DFT results

Task: estimate the r²SCAN+rVV10 result for cubic perovskite SrZrO<sub>3</sub>.
Answer: unit cell volume (Z = 1) 70.80 Å³

Task: estimate the PET-OMAD-S (machine-learned potential) result for the magnesium nickel platinum sulfide Mg<sub>4</sub>NiPtS<sub>8</sub> [C2/m].
Answer: unit cell volume 536.0 Å³ and number of atoms in the cell 28

Task: estimate the DFT (PBEsol) result for defect chalcopyrite HgGa<sub>2</sub>S<sub>4</sub> [I-4].
Answer: unit cell volume (Z = 2) 314.9 Å³

Q: What does rev-vdW-DF2 give for GeS [P3m1]?
A: The unit cell volume (2 atoms) is 46.92 Å³.

Task: estimate the DFT (PBEsol) result for La<sub>3</sub>As<sub>2</sub>S [Immm].
Answer: unit cell volume 326.3 Å³ and number of formula units Z 2

Q: What does hybrid DFT (HSE06) give for intermetallic Y<sub>2</sub>PtZn [P4/mmm]?
A: The unit cell volume (4 atoms) is 88.32 Å³.

Q: What does DFT (PBEsol) give for perovskite BaSnO<sub>3</sub>?
A: The unit cell volume is 70.10 Å³ and the number of formula units Z is 1.

Q: What does AM05 give for Al<sub>4</sub>PAs<sub>3</sub> [P-4m2]?
A: The unit cell volume is 178.2 Å³, the number of formula units Z is 1 and the volume per atom is 22.28 Å³.

Task: estimate the BLYP result for monoclinic ZrO<sub>2</sub> [P2<sub>1</sub>/c].
Answer: unit cell volume (Z = 4) 148.6 Å³ and volume per atom 12.38 Å³

Q: What does EAM (force field) give for intermetallic Pt<sub>5</sub>Cu<sub>7</sub> [Cmmm]?
A: The unit cell volume is 302.0 Å³, the number of atoms in the cell is 24 and the volume per atom is 12.58 Å³.

Task: estimate the DFT (PBEsol) result for the yttrium bismuth sulfide YBiS<sub>3</sub> [P2<sub>1</sub>/m].
Answer: unit cell volume (10 atoms) 233.4 Å³ and volume per atom 23.34 Å³

Q: What does DFT (r2SCAN) give for the bismuth scandium zirconium sulfide BiSc<sub>2</sub>ZrS<sub>2</sub> [P-3m1]?
A: The unit cell volume is 122.1 Å³ and the number of formula units Z is 1.

Task: estimate the PBE+U result for the silver titanium chromium fluoride Ag<sub>6</sub>Ti<sub>2</sub>CrF<sub>18</sub> [P-3m1].
Answer: unit cell volume (Z = 1) 425.5 Å³

Task: estimate the PET-OMat-S (machine-learned potential) result for Zn<sub>4</sub>Be<sub>3</sub>S<sub>6</sub>Se [R3m].
Answer: unit cell volume (hexagonal axes) 762.2 Å³ and number of atoms in the cell 42

Task: estimate the BEEF-vdW result for Ba<sub>2</sub>CdB<sub>2</sub>O<sub>6</sub> [C2/m].
Answer: unit cell volume 314.8 Å³, number of formula units Z 2 and volume per atom 14.31 Å³

Task: estimate the DFT (r2SCAN) result for the barium scandium chromium nitride Ba<sub>2</sub>ScCrN<sub>4</sub> [P-1].
Answer: unit cell volume 1349 Å³ and number of formula units Z 10

Q: What does DFT (PBEsol) give for TaNbP2 [Pmm2]?
A: The unit cell volume is 62.04 Å³ and the number of formula units Z is 1.

Q: What does DFT (PBEsol) give for intermetallic BaAl<sub>2</sub> [Fd-3m]?
A: The unit cell volume (Z = 8) is 591.1 Å³.

Task: estimate the PET-OMAD-S (machine-learned potential) result for RuPt [P4/mmm].
Answer: unit cell volume (Z = 1) 28.23 Å³

Q: What does PET-OMat-S (machine-learned potential) give for intermetallic Rh<sub>4</sub>PdGa<sub>5</sub> [P4/mmm]?
A: The unit cell volume (Z = 1) is 142.6 Å³.

Q: What does PBE+D3(BJ) give for ordered GaTe<sub>0.75</sub>S<sub>0.25</sub> [P3m1]?
A: The unit cell volume is 222.2 Å³ and the number of atoms in the cell is 8.

Q: What does r²SCAN+U give for NpAm6O12 [R-3]?
A: The unit cell volume (hexagonal axes) is 859.6 Å³ and the number of formula units Z is 3.

Task: estimate the r²SCAN+rVV10 result for C<sub>9</sub>H<sub>9</sub>F<sub>3</sub>N<sub>4</sub>O<sub>4</sub> [P-1].
Answer: unit cell volume (Z = 2) 535.3 Å³

Task: estimate the hybrid DFT (HSE06) result for AlSiP [Imm2].
Answer: unit cell volume 246.5 Å³ and number of atoms in the cell 12